{"compound": "Fe₃Ge₄Sb₃", "space_group": "Im3̄m", "method": "DFT (r2SCAN)", "modulus of rigidity (G) [GPa]": 96, "Young's modulus E [GPa]": 193}
{"compound": "PtRh₂Cd", "space_group": "Cmmm", "method": "DFT (r2SCAN)", "remark": "without LO-TO splitting", "top zone-centre optical mode [cm-1]": 234}
{"compound": "Pb₂Te₃", "space_group": "C2/c", "system": "Te-site vacancy, at (0.17, 0.4, 0.43), Wyckoff 8f, defect E_form minimized over allowed chemical potentials", "method": "r2SCAN+rVV10 with HSE06 band edges", "remark": "further charges may be stable", "ΔHf (EF = E_VBM + Eg/2) [eV]": 0.55}
{"compound": "Ta5Mn4Fe", "space_group": "P4/mmm", "method": "DFT (r2SCAN)", "modulus of rigidity (G) [GPa]": 118, "Young's modulus E [GPa]": 305, "ν": 0.29, "mass per unit volume [g/cm^3]": 13.9, "hydrostatic bulk modulus [GPa]": 246, "universal anisotropy index A^U": 0.35}
{"compound": "amorphous germanium-arsenic-selenium (31 at.% Ge, 28 at.% As and 41 at.% Se)", "method": "r2SCAN+rVV10", "remark": "a learned potential made the glass", "isochoric specific heat capacity from harmonic phonons at 500 K [J/g·K]": 0.322, "isochoric specific heat capacity from harmonic phonons at 600 K [J/g·K]": 0.324}
{"compound": "Pd₉CuAg₂", "space_group": "P4/mmm", "method": "DFT (r2SCAN)", "degree of spin polarisation at the Fermi energy [%]": -9}
{"compound": "Ni₃RuPt", "space_group": "P1̄", "method": "DFT (r2SCAN)", "magnetic polarization J [T]": 0.65, "degree of spin polarisation at the Fermi energy [%]": -20}
{"compound": "Nb₅Te₄(110) deposited on rhombohedral LaAlO₃(101̄4)", "method": "r2SCAN+rVV10 with HSE06 band edges", "remark": "this method failed a lab check: a barrier's change between two metals on one substrate", "n-type Schottky barrier [eV]": 1.24, "p-type Schottky barrier [eV]": 4.00}